{"compound": "orthorhombic PuBr₃", "space_group": "Cmcm", "system": "nanosheet, 1 layer", "method": "HSE06+D3(BJ)", "net magnetization [μB per atom]": 1.25}
{"compound": "steedeite (NaMn₂H₂Si₃BO₁₁)", "system": "(010) surface plane, O termination above 2 O, from the bulk band edges", "method": "r2SCAN+U", "surface ionization potential (IP) [eV]": 5.47}
{"compound": "tetragonal Ba₂CuScO₄", "space_group": "P4/mmm", "method": "r2SCAN", "electric field gradient (EFG) Vzz at barium nuclei [×10²¹ V/m²]": 13.1, "(Vxx − Vyy)/Vzz at the Ba site": 0.00, "magnitude of the Ba quadrupole coupling constant [MHz]": 74.7, "Ba NQR frequency ν_NQR (highest line) [MHz]": 37.4, "electric field gradient (EFG) Vzz at copper nuclei [×10²¹ V/m²]": -10.2, "(Vxx − Vyy)/Vzz at the Cu site": 0.00}
{"compound": "Pd8AuSb2", "space_group": "C2/m", "method": "r2SCAN", "per-atom electron population of the occupied Pd(4d) states": 9.4, "DOS-weighted average of E − EF over occupied Pd 4d states [eV]": -2.73, "per-atom electron population of the occupied Au(5d) states": 9.7, "DOS-weighted average of E − EF over occupied Au 5d states [eV]": -3.98, "per-atom electron population of the occupied Sb(5s) states": 1.6, "DOS-weighted average of E − EF over occupied Sb 5s states [eV]": -10.21}
{"compound": "cubic CoPtP", "space_group": "F4̄3m", "method": "HSE06", "computed energy gap [eV]": 0.00}
{"compound": "monoclinic Ag₇Te₂S₂", "space_group": "C2/m", "method": "r2SCAN", "average partial charge on silver by Bader partitioning [e]": 0.28, "average partial charge on tellurium by Bader partitioning [e]": -0.30, "average partial charge on sulfur by Bader partitioning [e]": -0.68}
{"compound": "tetragonal La₄Sc", "space_group": "I4/mmm", "method": "r2SCAN", "volume per atom [Å^3/atom]": 35.5}
{"compound": "La6In5Bi", "space_group": "Immm", "method": "r2SCAN", "ΔHf [eV per atom]": -0.69}
{"compound": "monoclinic Rb₄HCl₂Br", "space_group": "P2/m", "system": "+1% uniaxial strain along [100]", "method": "GW (G0W0 from HSE06)", "computed min. direct gap [eV]": 6.521}
{"compound": "cubic MoGa₄ (110)", "space_group": "Im3̄m", "system": "a half-occupied layer of Ga termination above MoGa₂", "method": "r2SCAN", "outward relaxation of surface Ga atoms relative to the slab center [Å]": -1.06}
{"compound": "monoclinic TlSnF₇", "space_group": "P2₁/c", "method": "r2SCAN", "B/G ratio": 1.57, "vl [km s⁻¹]": 3.94, "vt [km s⁻¹]": 2.31, "mean sound speed [km s⁻¹]": 2.57, "characteristic Debye temperature Θ [K]": 317, "theoretical minimum κL [W m⁻¹ K⁻¹]": 0.82}
{"compound": "cubic La₂O₃", "space_group": "Ia3̄", "method": "r2SCAN", "density [g cm⁻³]": 5.88, "ΔE vs. competing phases [meV atom⁻¹]": -443, "cohesive energy [eV per atom]": 6.96, "measured": "density = 5.898 g/cm³ (cubic); La2O3 (P-3m1): cohesive energy = 7.052 eV per atom (heats of formation)"}
{"compound": "trigonal AgNiCrF₆", "space_group": "P3̄1c", "method": "r2SCAN+U shifted to the HSE06 gap", "n(0)": 1.57, "ε∞": 2.46, "n(589 nm)": 1.58, "long-wavelength birefringence": 0.018, "birefringence at a wavelength of 589 nm": 0.018, "constringence": 46}
{"compound": "monoclinic Ca₃Cu₂In₃", "space_group": "C2/m", "method": "r2SCAN", "real dielectric function ε1(633 nm)": -7.4, "imaginary dielectric function ε2(633 nm)": 12}
{"compound": "monoclinic CH₆BeBr₃P", "space_group": "Pc", "method": "r2SCAN+rVV10", "energy above hull (E_hull) [meV atom⁻¹]": 0.0, "cohesive energy [eV per atom]": 3.29, "density [g cm⁻³]": 2.62}
{"compound": "hexagonal BaAgZn", "space_group": "P6̄m2", "method": "r2SCAN", "hyperbolic bandwidth [eV]": 0.00, "mean imaginary part of the interband dielectric function from 800 to 2500 nm": 28}